DFT results

Crystal & Space group & System & Theory & Remark & Result \\
\hline
HfSnS$_{3}$Se & Cm & with the lattice vectors of HfPtS$_{3}$Se & rVV10 & doubtful: it relaxed to a cell whose proportions differ from the given one's by over 8% & lowest optical phonon at the zone centre (negative if imaginary) 34.60 cm⁻¹ \\
HfZr2TiN2 & Pm & - & DFT (PBEsol) & - & bulk modulus 197 GPa \\